| formula | space group | functional | result |
|---|---|---|---|
| Hf$_{2}$TiN$_{3}$ | C2/m | PET-OMAD-S (machine-learned potential) | unit cell volume (Z = 4) 258.0 Å³; volume per atom 10.75 Å³ |
| PbSnSe$_{2}$ | P4/mmm | sX-LDA | volume of the unit cell 109.1 Å³; number of atoms in the cell 4 |
| ZnCd$_{4}$Se$_{5}$ | Cm | DFT (LDA) | cell volume (20 atoms) 516.1 Å³; volume per atom 25.80 Å³ |
| GeBi$_{2}$Te$_{4}$ | I-4m2 | DFT (LDA) | unit cell volume 449.2 Å³; number of formula units Z 2 |
| NbS$_{2}$F$_{2}$ | P-1 | rVV10 | unit-cell volume 169.6 Å³; number of formula units Z 2; volume per atom 16.96 Å³ |
| TaCu3Al2 | P63/mmc | PET-OMAD-S (machine-learned potential) | cell volume V (Z = 2) 161.6 Å³; volume per atom 13.46 Å³ |
| Ba$_{3}$HfO$_{5}$ | C2 | DFT-r2SCAN | cell volume (36 atoms) 644.8 Å³; volume per atom 17.91 Å³ |
| ZnCd$_{3}$Ge$_{4}$N$_{8}$ | P1 | DFT-HSE06 | unit cell volume 202.8 Å³; number of formula units Z 1; volume per atom 12.67 Å³ |
| Cu$_{2}$ScGaO$_{4}$ | P-3m1 | DFT-PBE | unit cell volume 97.64 Å³; number of atoms in the cell 8 |
| TlIn(SeO$_{4}$)$_{2}$ | C2/m | DFT-r2SCAN | unit-cell volume (Z = 2) 397.2 Å³; volume per atom 16.55 Å³ |
| Sr$_{2}$HfTiO$_{6}$ | I4/m | CHGNet 0.3.0 (machine-learned potential) | unit cell volume 261.7 Å³; number of formula units Z 2 |
| TaNbN2 | P4/mmm | MACE-MPA-0 (machine-learned potential) | unit cell volume 44.17 Å³; number of formula units Z 1 |
| Au$_{2}$In$_{2}$B | Immm | PET-MAD-S 1.6 (machine-learned potential) | cell volume (10 atoms) 197.4 Å³ |
| Ba$_{4}$BeO$_{3}$Te$_{2}$ | P6$_{3}$/mmc | DFT-r2SCAN | volume of the unit cell 593.0 Å³; number of atoms in the cell 20 |
| alpha-cristobalite SiO$_{2}$ | P4$_{1}$2$_{1}$2 | DFT-PBEsol | unit cell volume 179.2 Å³; number of atoms in the cell 12 |
| SnSiO$_{4}$ | P222$_{1}$ | rigid-ion Morse (force field) | volume of the unit cell 265.6 Å³; number of atoms in the cell 12; volume per atom 22.13 Å³ |
| CsCl-type InRh | - | DFT-PBEsol | volume of the conventional unit cell (Z = 1) 32.43 Å³ |
| ScAlO$_{3}$ perovskite | Pnma | DFT-HSE06 | unit cell volume (20 atoms) 185.0 Å³ |
| Ti$_{2}$VPt | P4/mmm | DFT-r2SCAN | conventional cell volume 61.52 Å³; number of atoms in the cell 4 |
| KLaHf2O6 | Amm2 | SevenNet-0 (machine-learned potential) | unit cell volume 282.2 Å³; number of formula units Z 2; volume per atom 14.11 Å³ |
| SnSO4 | Pnma | DFT-HSE06 | volume of the conventional unit cell 374.9 Å³; number of formula units Z 4 |
| SnGe2O6 | C2/c | vdW-DF-C09 | volume of the conventional unit cell (Z = 4) 471.0 Å³ |
| CSi$_{3}$ | P3m1 | SevenNet-0 (machine-learned potential) | volume of the conventional unit cell (Z = 2) 114.4 Å³ |
| Nd$_{4}$N$_{2}$Se$_{3}$ | C2/m | DFT-r2SCAN | unit cell volume 461.5 Å³; number of formula units Z 2 |